First-principles data

When CuRu [C2/m] is calculated with GGA-PBEsol, the volume of the unit cell is 100.6 Å³ and the number of formula units Z is 4.

We ran MACE-MPA-0+D3(BJ) (machine-learned potential) on AgGaBr4 [Cmcm] and found that its cell volume V is 807.9 Å³ and its number of formula units Z is 4.

When GeSiO4 [P-3m1] is calculated with optB88-vdW, the cell volume V is 235.5 Å³ and the number of formula units Z is 2.

When TiGe3O8 [C222] is calculated with r²SCAN, the cell volume is 256.8 Å³, the number of formula units Z is 2 and the volume per atom is 10.70 Å³.

When Ag2Pd3As2 [C2/m] is calculated with r²SCAN, the unit cell volume (14 atoms) is 237.6 Å³ and the volume per atom is 16.97 Å³.

We ran r²SCAN on CrMnN2 [P6_3/mmc] and found that its cell volume is 71.20 Å³ and its number of atoms in the cell is 8.

We ran LDA on Ta6TiHfSi4 [Amm2] and found that its unit-cell volume is 377.1 Å³ and its number of atoms in the cell is 24.

We ran vdW-DF-cx on PtHfGe [Pnma] and found that its cell volume is 198.7 Å³ and its number of formula units Z is 4.